Calculated properties

| Compound | Symmetry | System | Method | Remark | Result |
|---|---|---|---|---|---|
| tetragonal NbAlSb | P4/nmm, #129 | - | r²SCAN | - | density 6.80 g/cm³; energy above competing phases 142 meV/atom; cohesive energy 4.45 eV/atom; states at Fermi level 0.49 per eV per atom |
| Tl3CuBr9 | Cc | - | r²SCAN+U+rVV10 | - | energy above hull 58 meV/atom; density 5.46 g/cm³; formation energy with spin-orbit coupling -0.532 eV/atom |
| hexagonal Mg4Ag5 | P63/mcm, #193 | - | r²SCAN | - | nearest neighbours (Mg–Ag) 2.69 Å; nearest neighbours (Ag–Ag) 2.85 Å; nearest neighbours (Mg–Mg) 2.85 Å |
| trigonal BaSrZn2O2Se2 | P3m1, #156 | - | r²SCAN | signs depend on the cell's orientation | piezoelectric stress coefficient (e15) -0.36 C/m²; piezoelectric stress coefficient (e22) 0.00 C/m²; piezoelectric stress coefficient (e31) -0.25 C/m²; piezoelectric stress coefficient (e33) 0.07 C/m² |
| Si5C2Ge3 | R3m | at 2 GPa | GGA-PBEsol | - | lowest optical phonon at the zone centre (negative if imaginary) 58.09 cm⁻¹ |
| cubic InSb(110)/tetragonal Si3Ge(112) [diamond structure (110)] heterostructure | - | - | r²SCAN+rVV10 with HSE06 band edges | - | valence offset (film less substrate) 0.114 eV; conduction offset (film less substrate) -0.622 eV |
| orthorhombic Nb6WIr | Amm2, #38 | - | r²SCAN | - | field gradient Vzz (W) -13.3 ×10²¹ V/m²; field gradient's asymmetry (W) 0.02 |
| InAl3N3As | Pm | - | r²SCAN | - | volume 14.1 Å³/atom |
| Mn2CuGe | P4/mmm | neutral Mn-on-Ge antisite, 32-atom cell, from the pure elements | GGA-PBEsol | doubtful | formation energy 0.87 eV |
| MnGaSi | Pnma | - | r²SCAN | - | magnetic moment 0.00 μB/atom |
| orthorhombic HgPb2Sn2Te5 | Imm2, #44 | - | GGA-PBEsol | - | density of states within about 0.2 eV of the Fermi level 0.271 states/eV per atom |
| tetragonal LiPN2 | I-42d, #122 | - | r²SCAN | - | mean Bader basin volume (Li) 3.1 Å³; mean Bader basin volume (P) 3.4 Å³; mean Bader basin volume (N) 15.3 Å³ |
| hexagonal Hf6RuIn2 | P-62m, #189 | - | r²SCAN | - | interband ε2 (3 eV) 14; interband ε2 (5 eV) 9.0 |
| orthorhombic SrLaAg4 | Immm, #71 | - | r²SCAN | - | quadrupole coupling size (La) 20.9 MHz; highest NQR line (La) 4.48 MHz; field gradient Vzz (Ag) 8.80 ×10²¹ V/m²; field gradient's asymmetry (Ag) 0.09 |
| trigonal Zr3Tl2C2 | P-3m1, #164 | - | r²SCAN | - | magnetic moment 0.00 μB/atom |
| rhombohedral SrRuO3 | R-3c, #167 | - | r²SCAN | - | reflectance (450 nm) 22 %; reflectance (550 nm) 16 %; reflectance (633 nm) 19 %; reflectance (650 nm) 20 % |
| orthorhombic Cs2V2O6·H2O | Pbcm, #57 | - | r²SCAN | - | nearest neighbours (O–H) 0.98 Å; nearest neighbours (V–O) 1.63 Å; nearest neighbours (Cs–O) 3.05 Å |
| triclinic CuNi9O10 | P-1, #2 | - | HSE | - | volume 9.1 Å³/atom |
| cubic PaPdCu4 | F-43m, #216 | - | r²SCAN | - | reflectance (450 nm) 53 %; reflectance (550 nm) 47 %; reflectance (633 nm) 47 %; reflectance (650 nm) 47 % |
| KCeCu2P2 | P-3m1 | - | r²SCAN | - | states at the Fermi level 0.29 per eV per atom |
| LiHfPtAl | F-43m | - | WC | - | electron effective mass 1.60 m_e |
| amorphous SiO2–B2O3–P2O5 (67.5 mol% SiO2, 24.5 mol% B2O3, 7.9 mol% P2O5) | - | - | r²SCAN+rVV10 | a learned potential made the glass | density 2.18 g/cm³ |
| Na2MgCdCl6 | R3 | - | r²SCAN | - | energy above hull 25 meV/atom; cohesive energy 3.15 eV/atom; density 2.81 g/cm³ |
| hexagonal Hf3Pt2AuZn3 | P-62m, #189 | - | r²SCAN | - | field gradient Vzz (Zn) 3.08 ×10²¹ V/m²; field gradient's asymmetry (Zn) 0.92 |
| monoclinic AuSbOS | P21, #4 | - | r²SCAN with spin–orbit coupling | - | valence spin splitting 59 meV; conduction spin splitting 15 meV |
| Sr3Cu4Zn2 | C2/m | - | r²SCAN | - | volume 22.2 Å³/atom |
| LiBaLaCl6 | P-31c | - | r²SCAN+rVV10 | - | field gradient Vzz (Cl) -2.60 ×10²¹ V/m²; field gradient's asymmetry (Cl) 0.73; quadrupole coupling size (Cl) 5.13 MHz; highest NQR line (Cl) 2.78 MHz |
| C6H5O4N3 | P21/c | - | r²SCAN+rVV10 | - | bulk modulus 17 GPa |
| PtRh5S8 | F-43m | - | r²SCAN | - | mean Bader basin volume (Pt) 21.9 Å³; mean Bader basin volume (Rh) 14.7 Å³; mean Bader basin volume (S) 17.8 Å³ |
| Zn4S3Se | P-4m2 | - | r²SCAN | - | elastic constant C33 104.2 GPa; elastic constant C44 48.39 GPa; Poisson's ratio (Hill average) 0.302; longitudinal speed of sound in a polycrystal 5.229 km/s; transverse speed of sound in a polycrystal 2.785 km/s; elastic Debye temperature 340.4 K |
| bulk 2H-WSe2 | - | migration of the calcium interstitial, q = +2 | HSE | r2SCAN's barrier changed by -0.26 eV from the smaller supercell to the larger, so it may not be converged in the cell's size | migration barrier (within the (0 0 1) plane) 1.46 eV |
| hexagonal Sc3AuC | P-6, #174 | - | r²SCAN | - | unscreened plasma energy of free electrons 2.39 eV; least unscreened plasma energy over polarisations 2.32 eV; lowest plasmon 13.25 eV; sunlight absorbed by an opaque piece 51 %; daylight through a 10 nm film 34 %; width of hyperbolic range 0.00 eV |